Simulation summary

Cu10Sn3 / DFT (r2SCAN) / relative formation volume ΔV_f/V_elements -8.57 % / enthalpy of formation 2.46 kJ/mol / energy with respect to the most stable combination of other phases 32 kJ/mol / Young's modulus E 135 GPa / bulk modulus B 128 GPa / shear modulus (μ) 51 GPa
Ga12TiY3 in P4/mmm / DFT (r2SCAN) / energy above the ground-state hull 62 meV atom⁻¹ / atomization energy per atom 3.67 eV atom⁻¹ / DOS at the Fermi level 0.40 per eV per atom / bare linear specific-heat coefficient γ_b 15.0 mJ/(mol K²) / crystal density 6.57 g/cc
ZnCu2SiSe4 in I-42m / PET-OMAD-S (machine-learned potential) / minimum optical phonon frequency ω_min at the Γ point (imaginary modes negative) 64.31 cm^-1 / α_V/3 (300 K) 7.510 ×10⁻⁶ K⁻¹ / average Grüneisen parameter at 300 K 0.861 / heat capacity C_p at 300 K 186.72 J/(mol K) / entropy at 298.15 K 279.36 J/(mol K)
Co5Cu3 in Pmm2 / PBEsol+DMFT / γ 111.92 mJ/(mol K²)
Pd2Mg3Ca in P6/mmm / DFT (r2SCAN) / energy above the ground-state hull 62 meV atom⁻¹ / atomization energy per atom 3.07 eV atom⁻¹ / DOS at the Fermi level 0.35 per eV per atom / bare linear specific-heat coefficient γ_b 4.92 mJ/(mol K²) / crystal density 4.33 g/cc
amorphous C95Si5 at 3.284 g/cm³ / r2SCAN+rVV10 (remark: a learned potential made the glass) / vibrational contribution to the entropy at 300 K 0.477 k_B per atom / vibrational zero-point energy 165 meV atom⁻¹
Co6Fe5Mn in Immm / DFT (r2SCAN) / energy above the ground-state hull 0.0 meV atom⁻¹ / atomization energy per atom 4.81 eV atom⁻¹ / DOS at the Fermi level 0.18 per eV per atom / bare linear specific-heat coefficient γ_b 5.2 mJ/(mol K²) / crystal density 8.27 g/cc
Pa3BiS8 in R-3m / r2SCAN+rVV10 / energy above the ground-state hull 129 meV atom⁻¹ / atomization energy per atom 5.44 eV atom⁻¹ / DOS at the Fermi level 0.48 per eV per atom / bare linear specific-heat coefficient γ_b 13.7 mJ/(mol K²) / crystal density 5.23 g/cc / formation energy with SOC -1.437 eV atom⁻¹
ZnAu3Y2 in Fmmm / DFT (r2SCAN) / energy above the ground-state hull 36 meV atom⁻¹ / atomization energy per atom 4.13 eV atom⁻¹ / DOS at the Fermi level 0.68 per eV per atom / bare linear specific-heat coefficient γ_b 9.54 mJ/(mol K²) / crystal density 10.96 g/cc / formation energy with SOC -0.829 eV atom⁻¹
FeRbO3 in R-3m / PBEsol+DMFT / γ 13.835 mJ/(mol K²)
Pd2In3 with 1/8 substitution of Pd atoms by Zn and 1/12 substitution of In atoms by Al / DFT (r2SCAN) / relative formation volume ΔV_f/V_elements -6.68 % / enthalpy of formation -0.502 eV/atom / energy with respect to the most stable combination of other phases 0.033 eV/atom
TaCuRb2Te2Se2 in Fdd2 / r2SCAN+rVV10, harmonic, at constant volume / harmonic heat capacity C_V at 298 K (r2SCAN) 192.8 J/(mol K)
Al2Mn3Si3O12 garnet / r2SCAN+U / phonon contribution to the entropy (T = 50 K) 10 J/(mol K) / phonon contribution to the entropy (T = 100 K) 56 J/(mol K) / phonon contribution to the entropy (T = 200 K) 178 J/(mol K) / phonon contribution to the entropy (T = 298 K) 294 J/(mol K) / phonon contribution to the entropy (T = 600 K) 568 J/(mol K) / phonon contribution to the entropy (T = 1000 K) 804 J/(mol K) [measured: standard entropy = 335.3 J/(mol K) (spessartine, 298 K)]
YPaS4 in C2/m / r2SCAN+rVV10 / C_V at 50 K 35.4 J/(mol K) / C_V at 100 K 81.0 J/(mol K) / C_V at 200 K 124.2 J/(mol K) / C_V at 298 K 137.4 J/(mol K) / C_V at 600 K 146.4 J/(mol K) / C_V at 1000 K 148.2 J/(mol K)
InPbCaLiSe4 in Imma / a learned potential, harmonic, on a structure that the potential relaxed and DFT didn't / first phononic band gap edge ratio from a machine-learned interatomic potential (upper/lower, 1 when there is no gap) 1.05 / E_ZP (ML potential) 23.7 meV atom⁻¹ / vibrational entropy at 298 K from a machine-learning potential 325.6 J/(mol K)
RhCoY2 in Amm2 / DFT (r2SCAN) / energy above the ground-state hull 108 meV atom⁻¹ / atomization energy per atom 5.03 eV atom⁻¹ / DOS at the Fermi level 0.35 per eV per atom / bare linear specific-heat coefficient γ_b 3.32 mJ/(mol K²) / crystal density 6.64 g/cc
NbVB in I4/mmm / DFT (r2SCAN) / energy above the ground-state hull 36 meV atom⁻¹ / atomization energy per atom 6.39 eV atom⁻¹ / DOS at the Fermi level 0.44 per eV per atom / bare linear specific-heat coefficient γ_b 3.12 mJ/(mol K²) / crystal density 7.11 g/cc
Ir7Fe5 in Cmmm / DFT (r2SCAN) / energy above the ground-state hull 112 meV atom⁻¹ / atomization energy per atom 6.16 eV atom⁻¹ / DOS at the Fermi level 0.71 per eV per atom / bare linear specific-heat coefficient γ_b 20.0 mJ/(mol K²) / crystal density 16.78 g/cc / formation energy with SOC -0.061 eV atom⁻¹
Ga3Ag2 in C2/c / DFT (r2SCAN) / energy above the ground-state hull 89 meV atom⁻¹ / atomization energy per atom 2.77 eV atom⁻¹ / DOS at the Fermi level 0.30 per eV per atom / bare linear specific-heat coefficient γ_b 3.55 mJ/(mol K²) / crystal density 7.67 g/cc
amorphous Mo42Cu36Al22 / DFT (r2SCAN) (remark: a learned potential made the glass; the alloy has partly unmixed) / DOS at the Fermi level 0.51 per eV per atom / unrenormalised electronic heat capacity coefficient 1.4 ×10⁻⁴ k_B/K per atom
Ga4ZnRh3Ca2 in P-4m2 / DFT (r2SCAN) / energy above the ground-state hull 57 meV atom⁻¹ / atomization energy per atom 3.97 eV atom⁻¹ / DOS at the Fermi level 0.49 per eV per atom / bare linear specific-heat coefficient γ_b 11.5 mJ/(mol K²) / crystal density 6.73 g/cc
ZrRuP in Pnma / DFT (r2SCAN) / C_V at 50 K 12.9 J/(mol K) / C_V at 100 K 37.8 J/(mol K) / C_V at 200 K 60.3 J/(mol K) / C_V at 298 K 67.5 J/(mol K) / C_V at 600 K 72.9 J/(mol K) / C_V at 1000 K 74.1 J/(mol K)
V2MnIr2CuGa2 in P-4m2 / DFT (r2SCAN) / energy above the ground-state hull 74 meV atom⁻¹ / atomization energy per atom 4.93 eV atom⁻¹ / DOS at the Fermi level 0.36 per eV per atom / bare linear specific-heat coefficient γ_b 6.80 mJ/(mol K²) / crystal density 11.47 g/cc / formation energy with SOC -0.374 eV atom⁻¹
GdSO4F in Pnma / DFT (r2SCAN) / C_V at 50 K 27.3 J/(mol K) / C_V at 100 K 61.6 J/(mol K) / C_V at 200 K 98.7 J/(mol K) / C_V at 298 K 121.1 J/(mol K) / C_V at 600 K 152.6 J/(mol K) / C_V at 1000 K 165.2 J/(mol K)